Simulation summary

LaAu₅Ga₂Sn (space group P4/mmm) by r²SCAN → L* value 79, a* (CIELAB colour) 0.00, CIE 1976 b* coordinate 0.00, chroma in the CIE L*a*b* colour space 0.00
Y8P3OSe4 (space group R-3m) by r²SCAN → L* value 49, a* (CIELAB colour) 25, CIE 1976 b* coordinate -5, chroma in the CIE L*a*b* colour space 26
CaNiSi (space group P2₁3) by r²SCAN → L* value 80, a* (CIELAB colour) -1, CIE 1976 b* coordinate 0.00, chroma in the CIE L*a*b* colour space 2